Simulation summary

Formula	Symmetry	Functional	Result
orthorhombic ZrTaNb₆	Amm2	HSE06 hybrid DFT	volume of the unit cell 294.8 Å³; number of formula units Z 2
monoclinic BaZrHf₂O₇	C2	SCAN+rVV10	volume of the unit cell (Z = 2) 288.0 Å³; volume per atom 13.09 Å³
Ba2IrH5	I4mm	PET-OMAD-S (machine-learned potential)	volume of the unit cell 253.0 Å³; number of formula units Z 2
rhombohedral CsRbPdH₂	R3m	AM05	volume of the unit cell (hexagonal axes, 15 atoms) 460.0 Å³
tetragonal FeSn₄	P4/mcc	WC	volume of the unit cell 223.1 Å³; number of formula units Z 2
cubic LiSc₃Pd₂	Fd-3m	r2SCAN meta-GGA	volume of the unit cell (96 atoms) 1755 Å³; volume per atom 18.28 Å³
monoclinic ZnNSe₃	C2/m	DFT-LDA	volume of the unit cell 377.1 Å³; number of formula units Z 4
tetragonal LaPt₅Al₂	I4/mmm	r2SCAN meta-GGA	volume of the unit cell (Z = 2) 266.1 Å³
orthorhombic Er₃Co₂Ge₃	Cmcm	r2SCAN meta-GGA	volume of the unit cell 589.1 Å³; number of formula units Z 4
monoclinic TlBiO₂	P2/c	HSE06 hybrid DFT	volume of the unit cell 188.5 Å³; number of atoms in the cell 8; volume per atom 23.56 Å³
rhombohedral Al₃Ga₂P₄As	R3m	PET-MAD-S 1.6 (machine-learned potential)	volume of the unit cell (hexagonal axes) 626.6 Å³; number of formula units Z 3
SrPdAg4	P-6m2	optB86b-vdW	volume of the unit cell 123.8 Å³; number of atoms in the cell 6; volume per atom 20.64 Å³